In2 Ir2 Sr1 (I4/mmm) | DFT-r2SCAN | convex hull distance ΔE_hull: 0.0 meV/atom | atomisation energy per atom: 4.59 eV atom⁻¹ | D(E_F): 0.39 per eV per atom | bare electronic specific heat coefficient γ: 4.60 mJ/(mol K²) | density: 10.37 g/cm³ | spin-orbit-corrected formation energy per atom: -0.414 eV atom⁻¹
amorphous Ta0.64Si0.23Hf0.13O2.32 | r²SCAN+rVV10 (remark: a learned potential made the glass) | S_vib(300 K): 2.30 k_B per atom | zero point energy E_ZP: 78.2 meV/atom
CaCuSn2 (Cmcm) | DFT-r2SCAN | convex hull distance ΔE_hull: 19 meV/atom | atomisation energy per atom: 3.52 eV atom⁻¹ | D(E_F): 0.27 per eV per atom | bare electronic specific heat coefficient γ: 2.52 mJ/(mol K²) | density: 5.91 g/cm³ | spin-orbit-corrected formation energy per atom: -0.398 eV atom⁻¹
Ca1 Mg1 O1 Y2 (P4/mmm) | DFT-r2SCAN | convex hull distance ΔE_hull: 87 meV/atom | atomisation energy per atom: 4.22 eV atom⁻¹ | D(E_F): 0.79 per eV per atom | bare electronic specific heat coefficient γ: 9.25 mJ/(mol K²) | density: 3.70 g/cm³